Calculated properties

Task: estimate the r2SCAN result for rhombohedral Mg2HgZn2S5 (space group #160).
Answer: V/N 22 Å3/atom